| Crystal | Symmetry | Functional | Permittivity at 633 nm (ε1) | Permittivity at 633 nm (ε2) |
|---|---|---|---|---|
| MgGa6Al | P4/mmm, no. 123 | r2SCAN | -22 | 50 |
| CrRhPt2 | P4/mmm, no. 123 | r2SCAN | -5.7 | 28 |
| Ag2Ga6Al | P-6m2, no. 187 | r2SCAN | -48 | 18 |
| SrAgAu2Ga | I-4m2 | r2SCAN | -16 | 14 |
| Ta3S2 | Aem2, no. 39 | r2SCAN | 12 | 24 |
| Sc2InAl2 | P4/mbm, no. 127 | r2SCAN | 2.0 | 21 |
| NdCdGa | P-62m, no. 189 | r2SCAN | 7.5 | 27 |
| Sc5ZrIr6 | Immm, no. 71 | r2SCAN | -6.0 | 13 |
| Ni4AuZn3 | Pmma, no. 51 | r2SCAN | -6.3 | 16 |
| La3Rh3Sn | Cmcm | r2SCAN | 2.8 | 19 |
| Sr2Ca2Ga3 | C2/m | r2SCAN | -7.0 | 14 |
| V5Mo7 | C2/m, no. 12 | r2SCAN | -1.9 | 28 |